First-principles data

[r²SCAN+SOC] C20H11F2NO2 (No. 2): magnitude of the valence-band spin splitting = 0.00 meV, k-linear spin-splitting coefficient of the valence band = 0.00 eV Å, conduction-band spin splitting Δc = 0.00 meV, coefficient α of the linear-in-k spin splitting in the conduction band = 0.00 eV Å
[r²SCAN+SOC] BaSrZn2O2Se2 (No. 156): magnitude of the valence-band spin splitting = 0.00 meV, conduction-band spin splitting Δc = 0.00 meV, coefficient α of the linear-in-k spin splitting in the conduction band = 0.15 eV Å
[r²SCAN+SOC] K2Ti8O17 (No. 12): magnitude of the valence-band spin splitting = 0.00 meV, k-linear spin-splitting coefficient of the valence band = 0.00 eV Å, conduction-band spin splitting Δc = 0.00 meV, coefficient α of the linear-in-k spin splitting in the conduction band = 0.00 eV Å
[r²SCAN+SOC] Na3AcBi2S6 (C2/m): magnitude of the valence-band spin splitting = 0.00 meV, k-linear spin-splitting coefficient of the valence band = 0.00 eV Å, conduction-band spin splitting Δc = 0.00 meV, coefficient α of the linear-in-k spin splitting in the conduction band = 0.00 eV Å
[r²SCAN+SOC] Li2In2GeSe6 (No. 9): magnitude of the valence-band spin splitting = 7 meV, k-linear spin-splitting coefficient of the valence band = 0.15 eV Å, conduction-band spin splitting Δc = 0.00 meV, coefficient α of the linear-in-k spin splitting in the conduction band = 0.06 eV Å
[r²SCAN+SOC] C16H19NO (No. 2): magnitude of the valence-band spin splitting = 0.00 meV, k-linear spin-splitting coefficient of the valence band = 0.00 eV Å, conduction-band spin splitting Δc = 0.00 meV, coefficient α of the linear-in-k spin splitting in the conduction band = 0.00 eV Å
[r²SCAN+SOC] RbIBr4 (No. 15): magnitude of the valence-band spin splitting = 0.00 meV, k-linear spin-splitting coefficient of the valence band = 0.00 eV Å, conduction-band spin splitting Δc = 0.00 meV, coefficient α of the linear-in-k spin splitting in the conduction band = 0.00 eV Å
[r²SCAN+SOC] RbNa2AsS4 (No. 121): magnitude of the valence-band spin splitting = 2 meV, k-linear spin-splitting coefficient of the valence band = 0.06 eV Å, conduction-band spin splitting Δc = 0.00 meV
[r²SCAN+SOC] C12H12Cl2N4O4Pd (No. 9): magnitude of the valence-band spin splitting = 8 meV, k-linear spin-splitting coefficient of the valence band = 0.05 eV Å, conduction-band spin splitting Δc = 0.00 meV
[r²SCAN+SOC] ZrSn2Se4 (Pbam): magnitude of the valence-band spin splitting = 0.00 meV, k-linear spin-splitting coefficient of the valence band = 0.00 eV Å, conduction-band spin splitting Δc = 0.00 meV, coefficient α of the linear-in-k spin splitting in the conduction band = 0.00 eV Å
[r²SCAN+SOC] Mg3SeS2 (Immm): magnitude of the valence-band spin splitting = 0.00 meV, k-linear spin-splitting coefficient of the valence band = 0.00 eV Å, conduction-band spin splitting Δc = 0.00 meV, coefficient α of the linear-in-k spin splitting in the conduction band = 0.00 eV Å
[r²SCAN+SOC] Rb2SrCl6 (No. 12): magnitude of the valence-band spin splitting = 0.00 meV, k-linear spin-splitting coefficient of the valence band = 0.00 eV Å, conduction-band spin splitting Δc = 0.00 meV, coefficient α of the linear-in-k spin splitting in the conduction band = 0.00 eV Å
[r²SCAN+SOC] YInSn2Br8 (No. 10): magnitude of the valence-band spin splitting = 0.00 meV, k-linear spin-splitting coefficient of the valence band = 0.00 eV Å, conduction-band spin splitting Δc = 0.00 meV, coefficient α of the linear-in-k spin splitting in the conduction band = 0.00 eV Å
[r²SCAN+SOC] BaNbVO6 (No. 143): magnitude of the valence-band spin splitting = 0.00 meV, conduction-band spin splitting Δc = 15 meV
[r²SCAN+SOC] Ba3AsP (No. 65): magnitude of the valence-band spin splitting = 0.00 meV, k-linear spin-splitting coefficient of the valence band = 0.00 eV Å, conduction-band spin splitting Δc = 0.00 meV, coefficient α of the linear-in-k spin splitting in the conduction band = 0.00 eV Å
[r²SCAN+SOC] CsBeCl3 (No. 12): magnitude of the valence-band spin splitting = 0.00 meV, k-linear spin-splitting coefficient of the valence band = 0.00 eV Å, conduction-band spin splitting Δc = 0.00 meV, coefficient α of the linear-in-k spin splitting in the conduction band = 0.00 eV Å
[r²SCAN+SOC] Tl4HgBr6 (No. 128): magnitude of the valence-band spin splitting = 0.00 meV, k-linear spin-splitting coefficient of the valence band = 0.00 eV Å, conduction-band spin splitting Δc = 0.00 meV, coefficient α of the linear-in-k spin splitting in the conduction band = 0.00 eV Å
[r²SCAN+SOC] Li2LaTcN4 (No. 31): magnitude of the valence-band spin splitting = 0.00 meV, conduction-band spin splitting Δc = 1 meV
[r²SCAN+SOC] Ca2Pt3O8 (R-3m): magnitude of the valence-band spin splitting = 0.00 meV, k-linear spin-splitting coefficient of the valence band = 0.00 eV Å, conduction-band spin splitting Δc = 0.00 meV, coefficient α of the linear-in-k spin splitting in the conduction band = 0.00 eV Å
[r²SCAN+SOC] BaCu2GeSe4 (I222): magnitude of the valence-band spin splitting = 0.00 meV, k-linear spin-splitting coefficient of the valence band = 0.12 eV Å, conduction-band spin splitting Δc = 0.00 meV, coefficient α of the linear-in-k spin splitting in the conduction band = 0.15 eV Å
[r²SCAN+SOC] CsInS2 (No. 15): magnitude of the valence-band spin splitting = 0.00 meV, k-linear spin-splitting coefficient of the valence band = 0.00 eV Å, conduction-band spin splitting Δc = 0.00 meV, coefficient α of the linear-in-k spin splitting in the conduction band = 0.00 eV Å
[r²SCAN+SOC] C17H15BrOS (P21): magnitude of the valence-band spin splitting = 0.00 meV, conduction-band spin splitting Δc = 3 meV
[r²SCAN+SOC] BaCuH3 (Cmc21): magnitude of the valence-band spin splitting = 0.00 meV, k-linear spin-splitting coefficient of the valence band = 0.06 eV Å, conduction-band spin splitting Δc = 0.00 meV
[r²SCAN+SOC] C17H8Br2O3 (No. 15): magnitude of the valence-band spin splitting = 0.00 meV, k-linear spin-splitting coefficient of the valence band = 0.00 eV Å, conduction-band spin splitting Δc = 0.00 meV, coefficient α of the linear-in-k spin splitting in the conduction band = 0.00 eV Å